Simulation summary

Task: estimate the HSE06 hybrid DFT result for a hydrogen interstitial in diamond (C).
Answer: FWHM at room temperature of the luminescence from electron capture by a centre of charge +1 1.12 eV

Task: estimate the r2SCAN meta-GGA result for Mg2VCo5B2 (P4/mbm).
Answer: saturation magnetization 0.011 T and spin polarization at EF 7 %

Task: estimate the r²SCAN+U result for Cu(IO3)2 (P21).
Answer: modulus of rigidity 21 GPa and elastic modulus 52 GPa

Q: What does r2SCAN meta-GGA give for Ba4Y2Cu5PdO14 (Fmmm)?
A: The m(Pd) is 0.23 μB.

Task: estimate the HSE06 hybrid DFT result for VSe (Cmcm) (+3% uniaxial strain along [010], other dimensions held).
Answer: maximum spin magnetic moment on a single atom 2.527 μB

Q: What does r2SCAN meta-GGA give for EuAcAl3O7 (P21)?
A: The electron occupation of the 5d subshell per europium atom is 0.8, the Eu 5d-band center vs. VBM (occupied states) is -6.36 eV, the electron occupation of the 4f subshell per europium atom is 7.0, the Eu 4f-band center vs. VBM (occupied states) is -0.08 eV, the electron occupation of the 3p subshell per aluminum atom is 0.7 and the Al 3p-band center vs. VBM (occupied states) is -7.49 eV.

Q: What does HSE06 with spin–orbit coupling give for BaSi2P2 (P4_2mc)?
A: The intrinsic conductivity normalised by the relaxation time τ at 900 K is 0.0019 ×10¹⁸ per Ω m s.

Task: estimate the r2SCAN meta-GGA result for BaCu3 (P6_3/mmc).
Answer: density of electronic states at εF 0.46 per eV per atom

Q: What does r2SCAN meta-GGA give for SrPd9Al2 (I4_1/amd)?
A: The interband part of Im ε(ω) at a photon energy of 3 eV is 13 and the interband part of Im ε(ω) at a photon energy of 5 eV is 4.3.

Task: estimate the r2SCAN meta-GGA result for melt-quenched amorphous Ta–Ni (78 at.% Ta and 22 at.% Ni) (remark: a learned potential made the glass; some cells are partly ordered; this method failed its lab check).
Answer: thermal conductivity (electronic + lattice) at room temperature 5.36 W m⁻¹ K⁻¹, electronic part of the thermal conductivity (κel) at room temperature 4.83 W m⁻¹ K⁻¹ and κph at room temperature 0.53 W m⁻¹ K⁻¹

Task: estimate the r²SCAN+rVV10 shifted to the HSE06 gap result for C13H12ClN3O4 (C2/c).
Answer: calculated E_onset − Eg 0.22 eV, threshold energy for direct absorption of 10 per micrometer 2.75 eV, α_dir(589 nm) 0.00 per μm and ideal solar cell efficiency for a 0.5 μm thick absorber with direct absorption only 7.1 %

Task: estimate the r2SCAN meta-GGA result for CsRbPdC2 (P3m1) (remark: doubtful).
Answer: mh* (harmonic average over directions) 0.627 m_0